Computed values

## RhPdZnAl (space group P4mm, No. 99), neutral V_Al, Al-rich
DFT-r2SCAN results
unrelaxed formation energy: 2.58 eV
change of net moment: 0.0 μB

## GaSiO3 (space group P-31m, No. 162), neutral V_O, O-rich
DFT-r2SCAN results
unrelaxed formation energy: 6.47 eV
change of net moment: 0.0 μB

## Ta6C3N (space group R3), neutral Ta vacancy, site 9b at 0.01 0.67 0.17, Ta-rich
DFT-r2SCAN results
unrelaxed formation energy: 4.24 eV
change of net moment: 0.0 μB

## BaSiO3 (space group P212121), neutral O vacancy, site 4a at 0.18 0.28 0.54, O-rich
DFT-r2SCAN results
unrelaxed formation energy: 6.58 eV
change of net moment: 0.0 μB

## CsCu2Br3 (space group Cmcm), neutral Cs vacancy, Cs-rich
r2SCAN+rVV10 results
unrelaxed formation energy: 3.89 eV

## LiPr2(CN2)2F3 (space group C2/c), neutral Li vacancy, Li-rich
DFT-r2SCAN results
unrelaxed formation energy: 4.69 eV
change of net moment without 4f moments: 1 μB

## Fe4Ge (space group I4/m), neutral Fe vacancy, Fe-rich
DFT-r2SCAN results
unrelaxed formation energy: 1.48 eV
change of net moment: -1.9 μB

## Ba4GaSbO8 (space group Cmmm), neutral Sb vacancy, Sb-rich
DFT-r2SCAN results
unrelaxed formation energy: 12.87 eV
change of net moment: 1 μB

## thulium(III) telluride (Tm2Te3) (space group Fddd, No. 70), neutral V_Te, 16e site (0.38, 0.12, 0.12), under Te-rich conditions
r2SCAN+rVV10 results
unrelaxed formation energy: 4.16 eV

## Mg3Ni20B6 (space group Fm-3m, No. 225), neutral V_B, B-rich
DFT-r2SCAN results
unrelaxed formation energy: 2.64 eV

## NiBi (space group Cmcm), neutral Bi vacancy, Bi-rich
DFT-r2SCAN results
unrelaxed formation energy: 1.73 eV

## aragonite-type barium carbonate, neutral V_Ba, Ba-rich
DFT-r2SCAN results
unrelaxed formation energy: 11.15 eV

## ErPt2Si2 (space group P4/nmm, No. 129), neutral V_Pt, Wyckoff position 2a at (0.75, 0.25, 0), Pt-rich limit
DFT-r2SCAN results
unrelaxed formation energy: 1.98 eV
change of net moment without 4f moments: 0.0 μB

## NbVO5 (space group Pnma, No. 62), neutral v_Nb, Nb-rich
DFT-r2SCAN results
unrelaxed formation energy: 20.16 eV
change of net moment: 1 μB

## Sn5Te6 (space group R-3m, No. 166), neutral V_Te, Wyckoff 6c, x = 0, y = 0, z = 0.19, tellurium-rich
r2SCAN+rVV10 results
unrelaxed formation energy: 1.46 eV

## LaPd2Ga (space group Pnma, No. 62), neutral V_Ga, Ga-rich
DFT-r2SCAN results
unrelaxed formation energy: 2.34 eV
change of net moment: 0.0 μB

## gadolinium oxybromide (GdOBr) (space group P4/nmm, No. 129), neutral V_Br, Br-rich
r2SCAN+rVV10 results
unrelaxed formation energy: 4.25 eV
change of net moment: 1 μB

## Mn23C6 (space group Fm-3m, No. 225), neutral V_Mn, Wyckoff position 4a at (0, 0, 0), Mn-rich limit
DFT-r2SCAN results
unrelaxed formation energy: 0.36 eV
change of net moment: 6 μB

## beta-Mn3Al9Si, neutral V_Mn, Mn-rich
DFT-r2SCAN results
unrelaxed formation energy: 1.66 eV
change of net moment: -2.1 μB

## kusachiite (copper bismuth oxide), neutral V_Bi, Bi-rich
DFT-r2SCAN results
unrelaxed formation energy: 6.42 eV
change of net moment: 1 μB

## Ru2CrSn (space group Fm-3m), neutral Ru vacancy, Ru-rich
DFT-r2SCAN results
unrelaxed formation energy: 1.89 eV
change of net moment: 0.0 μB

## ordered GeSe0.5S0.5 (space group Pmc21, No. 26), neutral V_Ge, Wyckoff position 2a at (0, 0.11, 0), Ge-rich limit
r2SCAN+rVV10 results
unrelaxed formation energy: 1.85 eV
change of net moment: 0.0 μB

## K6NbAs3O (space group P213), neutral O vacancy, O-rich
r2SCAN+rVV10 results
unrelaxed formation energy: 6.29 eV
change of net moment: 0.0 μB

## SrPtSi (space group P213, No. 198), neutral V_Si, Si-rich
DFT-r2SCAN results
unrelaxed formation energy: 3.40 eV
change of net moment: 0.0 μB